DFT results

Calculations on L12 YAl3 [Pm-3m] with vdW-DF3-opt2 yield a unit cell volume of 76.26 Å³ and a number of atoms in the cell of 4.
Calculations on BaSrDyTaO6 [F-43m] with SevenNet-l3i5 (machine-learned potential) yield a volume of the unit cell (Z = 4) of 609.9 Å³ and a volume per atom of 15.25 Å³.
With r2SCAN+U, we obtain for V3Cu5TlO13 [P-1, no. 2] a unit cell volume (44 atoms) of 535.9 Å³.
With r2SCAN+rVV10, we obtain for c-indium sesquioxide a volume of the unit cell of 1039 Å³, a number of formula units Z of 16 and a volume per atom of 12.99 Å³.
With r2SCAN, we obtain for BaSe2 [C2/c] a cell volume (Z = 4) of 405.0 Å³.
With r2SCANh, we obtain for NbTiNdO6 [Pna21, no. 33] a cell volume (36 atoms) of 438.8 Å³.
With PBEsol, we obtain for Rh3AgCu4 [Cm] a conventional cell volume of 208.1 Å³, a number of atoms in the cell of 16 and a volume per atom of 13.01 Å³.
Calculations on SnGe5N8 [Pm, no. 6] with r2SCAN yield a conventional cell volume of 182.5 Å³ and a number of formula units Z of 1.
Calculations on ordered Zr0.5Ti0.5O2 [P21212, no. 18] with PBE yield a cell volume V of 139.5 Å³ and a number of atoms in the cell of 12.
Calculations on Pb4SrBaTe6 [C2/m, no. 12] with r2SCAN yield a unit cell volume of 887.8 Å³ and a number of formula units Z of 2.
Calculations on Al3Zn3Ag5 [P3m1, no. 156] with r2SCAN yield a volume of the conventional unit cell (11 atoms) of 181.1 Å³.
Calculations on SnH [P-3m1] with rev-vdW-DF2 yield a unit cell volume of 95.03 Å³ and a number of formula units Z of 2.
Calculations on NbZr [Pm-3m, no. 221] with LDA yield a volume of the unit cell (2 atoms) of 38.21 Å³ and a volume per atom of 19.10 Å³.
With r2SCAN+SOC, we obtain for Tl3RuY3Ge2 [P-62m, no. 189] a conventional cell volume (Z = 1) of 204.2 Å³ and a volume per atom of 22.69 Å³.
Calculations on CaAu5Ga2 [Immm] with r2SCAN yield a volume of the conventional unit cell of 314.9 Å³ and a number of atoms in the cell of 16.
With rVV10, we obtain for ordered W0.5Mo0.5Te2 [Pmma, no. 51] a cell volume (12 atoms) of 319.4 Å³.
With PET-MAD-S 1.6 (machine-learned potential), we obtain for Sc5SeP4 [R-3m] a unit cell volume (hexagonal axes) of 574.9 Å³ and a number of formula units Z of 3.
Calculations on 15R-carborundum [R3m, no. 160] with LDA yield a conventional cell volume (hexagonal axes) of 306.5 Å³ and a number of atoms in the cell of 30.
Calculations on Ga2Cu2Sr [P4/nmm, no. 129] with HSE06 yield a unit cell volume of 193.8 Å³ and a number of formula units Z of 2.
With r2SCAN+U, we obtain for orthorhombic trilithium hexafluoroferrate a volume of the conventional unit cell (40 atoms) of 401.6 Å³ and a volume per atom of 10.04 Å³.
With r2SCAN, we obtain for Cu4P [I4/m, no. 87] a unit cell volume (10 atoms) of 117.5 Å³.
Calculations on V2Se [P4/nmm, no. 129] with r2SCAN+rVV10 yield a cell volume of 95.34 Å³ and a number of atoms in the cell of 6.
With r2SCAN+rVV10, we obtain for InPd2 [C2/m, no. 12] a unit cell volume of 195.0 Å³, a number of atoms in the cell of 12 and a volume per atom of 16.25 Å³.
With r2SCAN, we obtain for ScAsS [P4/nmm, no. 129] a unit-cell volume (6 atoms) of 109.1 Å³.